Computed values

crystal & space group & system & theory & remark & result \\
\hline
ScTiIn & #63 & - & r2SCAN meta-GGA & - & logarithmic derivative of the magnetic moment with respect to volume 1.23; bulk modulus B 80.2 GPa \\
La2Pt12Ga7 & #174 & - & r2SCAN meta-GGA & - & volume per atom 17 Å^3/atom \\
Ba3Pt2Sn3 & #63 & - & r2SCAN meta-GGA & - & N(E_F) including spin-orbit coupling 0.50 per eV per atom \\
C3HClS3 & #14 & - & r²SCAN+rVV10 & - & modulus of rigidity (G) 5.3 GPa; Young's modulus E 13.8 GPa; Poisson's ratio ν 0.31; density ρ 1.99 g/cc; bulk modulus B 11.8 GPa; Ranganathan–Ostoja-Starzewski anisotropy index 1.3 \\
K5Na(S2O6)2Cl2 & #128 & - & r2SCAN meta-GGA & - & average Bader volume of K 20.7 Å³; average Bader volume of Na 8.1 Å³; average Bader volume of S 5.4 Å³; average Bader volume of Cl 33.4 Å³; average Bader volume of O 18.2 Å³ \\
K2GaBSe4 & #40 & - & DFT (PBEsol) & - & density ρ 3.611 g/cc; average nearest-neighbour interatomic distance 2.393 Å; lattice parameter a 7.666 Å; length of lattice vector b 10.72 Å; lattice parameter c 10.63 Å; average nearest-neighbor distance at the 4-coordinate K site 3.282 Å \\
Ag8Ru8O27 & P-4m2 & neutral O vacancy & r2SCAN meta-GGA & - & change in net magnetic moment per vacancy 0.00 Bohr magnetons \\
Na3TbMo2O6 & #12 & - & r²SCAN+U & - & average electron effective mass 0.45 m_e \\
SrVF4 & #15 & - & r²SCAN + SOC & - & V orbital moment for magnetization along the b axis -0.029 Bohr magnetons \\
TiSi/Si(001) interface, with segregated Zn & - & - & r²SCAN with HSE06 band edges & this method failed its lab check & n-type SBH 0.50 eV; p-type SBH 0.61 eV \\
URuB4(0 1 0) surface & #65 & film thickness 4.7 Å & PBEsol+SOC & - & electronic density of states near the Fermi level (within about 0.2 eV) 1.111 states/eV per atom \\
Li2CdTl & F-43m & - & PET-OMAD-S (machine-learned potential) & without LO-TO splitting & maximum zone-center phonon frequency (no LO-TO splitting) 297 1/cm \\
CaAgScS3 & #11 & Ca on the Ag site, defect formation energy minimized over growth conditions & r²SCAN with HSE06 band edges & - & midgap formation energy 2.20 eV \\
NaFeV2O7 & C2 & - & r²SCAN+U & - & volume per atom 13 Å^3/atom \\
Ca2Cu3Al2 & #12 & - & r2SCAN meta-GGA & - & unscreened Drude plasma energy 4.55 eV; smallest principal value of unscreened ħω_p 2.76 eV; energy of the lowest-lying plasmon 12.02 eV; plasmonic FOM (−Re ε/Im ε) at 633 nm 0.64; opaque-surface solar absorptance α_sol 37 %; light transmittance τ_v of a 10 nm layer 38 % \\
SbS2 & C2/m & holes & HSE06 + SOC & - & peak τ-scaled power factor σS²/τ at 300 K 16 ×10¹⁰ W/(m K² s); peak τ-scaled power factor σS²/τ at 600 K 41 ×10¹⁰ W/(m K² s); peak τ-scaled power factor σS²/τ at 900 K 62 ×10¹⁰ W/(m K² s) \\
Zr4AuGeC2 & P-6m2 & - & r2SCAN meta-GGA & - & imaginary part of the interband dielectric function at 3 eV 12; imaginary part of the interband dielectric function at 5 eV 7.8 \\
MgPt3 & #65 & - & r2SCAN meta-GGA & - & calculated bandgap 0.0 eV \\
Mg2GaAl3O8 & #160 & neutral Mg vacancy (6-fold site), 56-atom supercell & N12 & - & total spin moment m_s of the cell 2 Bohr magnetons; maximum local spin moment 0.411 Bohr magnetons \\
C17H14CoN2O4 & #2 & - & r²SCAN+rVV10 & - & effective electron mass at 14° to the ab-plane normal 1.2 m_e; m_e* (14° from [100]) 3.3 m_e; m_e* (⊥ ac) 38 m_e \\
Y3GaS6 & #36 & - & r2SCAN meta-GGA & - & refractive index n_a (E ∥ a) 2.437; refractive index n_b (E ∥ b) 2.404; refractive index for polarisation parallel to the c-axis 2.465 \\
Pb3GeO5 & #4 & vanadium dopant on a Ge site & r²SCAN with HSE06 band edges & further charges may be stable & unpaired electron count at charge +1 0.00; unpaired electron count at charge 0 1 \\
F & I4/m & at 1 GPa & HSE06+D3(BJ) & - & lowest zone-center optical phonon frequency (negative if imaginary) -55.51 1/cm \\
AcMgON & #29 & - & r²SCAN + SOC & - & r2SCAN E_g w/ SOC 1.35 eV \\